Computed values

Compound; Symmetry; Case; Functional; Remark; Result; measured
monoclinic Cl2 Cs6 H1 I3; No. 12; -; r2SCAN+rVV10; -; "field gradient Vzz (H) -0.014 ×10²¹ V/m²; field gradient's asymmetry (H) 0.45; quadrupole coupling size (H) 0.0010 MHz; highest NQR line (H) 0.0008 MHz; field gradient Vzz (Cl) -0.66 ×10²¹ V/m²; field gradient's asymmetry (Cl) 0.03"; -
hexagonal Co3 Ge1 Ti2; No. 194; -; r2SCAN meta-GGA; metallic, and in good metals electrons carry most of the heat; "bulk over shear modulus 4.27; longitudinal sound speed 5.73 km/s; transverse sound speed 2.42 km/s; mean sound speed 2.74 km/s; Debye temperature 351 K; minimum lattice thermal conductivity 1.1 W/(m K)"; -
trigonal As2 Cd2 Sr1; No. 164; -; HSE06 hybrid DFT; -; theoretical band gap 0.93 eV; -
rhombohedral La1 S1 Te1 Y1; No. 160; -; r2SCAN+rVV10; -; "electrons per atom (filled shells, Te 5p) 4.5; band centre from the Fermi level (filled shells, Te 5p) -3.75 eV; electrons per atom (filled shells, S 3p) 4.5; band centre from the Fermi level (filled shells, S 3p) -5.26 eV"; -
orthorhombic Ag7 Pt3; No. 38; -; r2SCAN meta-GGA; -; "absorption of a small sphere in water (400 to 700 nm) 20 μm²/μm³; absorption of a small sphere in water (700 to 1350 nm) 4.9 μm²/μm³"; -
Ta2Rh2GaSb; I-42d; holes; HSE06 with spin–orbit coupling; -; highest power factor over relaxation time (with a coefficient of at least 100 microvolt per K, 300 K) 7.3 ×10¹⁰ W/(m K² s); -
cubic In1 Pd2 Ti1; No. 225; -; r2SCAN meta-GGA; -; "electrons per atom (filled shells, In 5p) 2.5; band centre from the Fermi level (filled shells, In 5p) -3.22 eV"; -
CaPtTeO6; P312; -; r2SCAN meta-GGA; -; "rms displacement along one axis at 0 K (Ca) 0.047 Å; rms displacement along one axis at 0 K (Pt) 0.026 Å; rms displacement along one axis at 0 K (Te) 0.029 Å; rms displacement along one axis at 0 K (O) 0.054 Å"; -
amorphous Ti65Bi20Pb15 oxide; -; -; r2SCAN+rVV10; a learned potential made the glass; "harmonic heat capacity (500 K) 0.466 J/(g K); harmonic heat capacity (600 K) 0.481 J/(g K)"; -
cubic In2 Li1 Pd1; No. 225; -; r2SCAN meta-GGA; without LO-TO splitting; highest zone-center phonon 309 cm⁻¹; -
hexagonal Bi3 Ca4 Gd1; No. 188; -; r2SCAN meta-GGA; -; theoretical band gap 0.00 eV; -
cubic Be1 Li2 Si1; No. 216; -; evGW@r2SCAN; -; theoretical band gap 0.81 eV; -
magnesite (MgCO3); No. 167; -; HSEsol; -; electronic permittivity 2.65; -
cubic Al1 Li1 Rh2; No. 225; fixed MnRh2Al cell; HSE06 hybrid DFT; -; lowest optical phonon at the zone centre (negative if imaginary) 162.4 cm⁻¹; -
tetragonal As1 Pd5 Zr1; No. 123; -; r2SCAN meta-GGA; -; "states at the Fermi level per eV per atom of its element (Zr 4d) 0.39; states at the Fermi level per eV per atom of its element (Pd 4d) 0.22; states at the Fermi level per eV per atom of its element (As 4s) 0.12; states at the Fermi level per eV per atom of its element (As 4p) 0.52"; -
monoclinic Al3 C3 Mn4 Ti2; No. 15; -; r2SCAN meta-GGA; metallic, and in good metals electrons carry most of the heat; "bulk over shear modulus 1.20; longitudinal sound speed 7.28 km/s; transverse sound speed 4.58 km/s; mean sound speed 5.04 km/s; Debye temperature 657 K; minimum lattice thermal conductivity 1.8 W/(m K)"; -
tetragonal Co5 Mn2 Ti1; No. 139; -; r2SCAN meta-GGA; -; "electrons per atom (filled shells, Ti 3d) 3.0; band centre from the Fermi level (filled shells, Ti 3d) -2.78 eV; electrons per atom (filled shells, Mn 3d) 5.7; band centre from the Fermi level (filled shells, Mn 3d) -2.39 eV; electrons per atom (filled shells, Co 3d) 7.8; band centre from the Fermi level (filled shells, Co 3d) -2.68 eV"; -
Co8NiSi4B2; I-42m; -; r2SCAN meta-GGA; -; "shear modulus 113 GPa; Young's modulus 291 GPa; Poisson ratio 0.29; density 7.34 g/cm³; hydrostatic bulk modulus 230 GPa; universal anisotropy index 0.02"; -
CaYAl6; Pmm2; -; r2SCAN meta-GGA; -; states at the Fermi level 0.40 per eV per atom; -
orthorhombic O3 Sc1 Y1; No. 73; -; HSE06 hybrid DFT; -; theoretical band gap 5.62 eV; O3 Sc1 Y1 (phase not stated): band gap = 5.8 eV (film, co-sputtered on Ge)
Sr3LaB24; Cmmm; -; r2SCAN meta-GGA; -; resistivity times mean free path along worst axis 77.0 ×10⁻¹⁶ Ω m²; -
hexagonal Rh1 Ru5; No. 189; -; DFT (PBEsol); -; resistivity times mean free path, ρλ (along c) 5.072 10⁻¹⁶ Ω m²; -
monoclinic Co1 Cr1 Fe1 Ni1; No. 6; -; r2SCAN meta-GGA; -; volume 11.5 Å³ per atom; -
rhombohedral C2 F1 Sc4; No. 166; -; r2SCAN meta-GGA; -; formation energy -1.30 eV per atom; -